First-principles data

Formula  Space group  Theory  Result
calcium nickel gold nitride (Ca₂NiAuN)  P4/mmm, tetragonal  r2SCAN meta-GGA  net magnetic moment 0.00 μB per formula unit
uranium iron arsenide (UFeAs₂)  P4/nmm, tetragonal  r2SCAN meta-GGA  magnetic moment per formula unit 0.00 μB